* non-crystalline 87SiO$_2$–10.2Y$_2$O$_3$–2.8B$_2$O$_3$ (mol%): r2SCAN+rVV10 (remark: a learned potential made the glass; this method failed its lab check; its conductivities tend to be low) k$_{AF}$ (T = 600 K) 0.905 W m⁻¹ K⁻¹
* non-crystalline 66.7SiO$_2$–18.2La$_2$O$_3$–12.1TiO$_2$–3B$_2$O$_3$ (mol%): r2SCAN+rVV10 (remark: a learned potential made the glass; this method failed its lab check; its conductivities tend to be low) k$_{AF}$ (T = 100 K) 0.361 W m⁻¹ K⁻¹, k$_{AF}$ (T = 150 K) 0.475 W m⁻¹ K⁻¹, k$_{AF}$ (T = 200 K) 0.554 W m⁻¹ K⁻¹, k$_{AF}$ (T = 250 K) 0.610 W m⁻¹ K⁻¹, k$_{AF}$ (T = 400 K) 0.711 W m⁻¹ K⁻¹, k$_{AF}$ (T = 500 K) 0.748 W m⁻¹ K⁻¹
* amorphous Ta60Ti40 oxide: r2SCAN+rVV10 (remark: a learned potential made the glass; this method failed its lab check; its conductivities tend to be low) k$_{AF}$ (T = 600 K) 0.993 W m⁻¹ K⁻¹
* amorphous Sb24As18Se58: r2SCAN+rVV10 (remark: a learned potential made the glass; this method failed its lab check; its conductivities tend to be low) k$_{AF}$ (T = 100 K) 0.141 W m⁻¹ K⁻¹, k$_{AF}$ (T = 150 K) 0.150 W m⁻¹ K⁻¹, k$_{AF}$ (T = 200 K) 0.154 W m⁻¹ K⁻¹, k$_{AF}$ (T = 250 K) 0.156 W m⁻¹ K⁻¹, k$_{AF}$ (T = 400 K) 0.158 W m⁻¹ K⁻¹, k$_{AF}$ (T = 500 K) 0.158 W m⁻¹ K⁻¹
* non-crystalline Ge$_{48}$In$_{13}$Se$_{27}$Te$_{12}$: r2SCAN+rVV10 (remark: a learned potential made the glass; this method failed its lab check; its conductivities tend to be low) k$_{AF}$ (T = 100 K) 0.185 W m⁻¹ K⁻¹, k$_{AF}$ (T = 150 K) 0.199 W m⁻¹ K⁻¹, k$_{AF}$ (T = 200 K) 0.204 W m⁻¹ K⁻¹, k$_{AF}$ (T = 250 K) 0.207 W m⁻¹ K⁻¹, k$_{AF}$ (T = 400 K) 0.210 W m⁻¹ K⁻¹, k$_{AF}$ (T = 500 K) 0.211 W m⁻¹ K⁻¹
* non-crystalline 77.3SnO$_2$-22.7In$_2$O$_3$ (mol%): r2SCAN+rVV10 (remark: a learned potential made the glass; this method failed its lab check; its conductivities tend to be low) k$_{AF}$ (T = 600 K) 0.929 W m⁻¹ K⁻¹
* non-crystalline C$_{76}$H$_{24}$ (density 2.646 g/cm³): r2SCAN+rVV10 (remark: a learned potential made the glass; the glass is under strong stress; this method failed its lab check; its conductivities tend to be low) k$_{AF}$ (T = 600 K) 2.86 W m⁻¹ K⁻¹
* non-crystalline In$_{11}$Sn$_7$Se$_{82}$: r2SCAN+rVV10 (remark: a learned potential made the glass; this method failed its lab check; its conductivities tend to be low) k$_{AF}$ (T = 600 K) 0.143 W m⁻¹ K⁻¹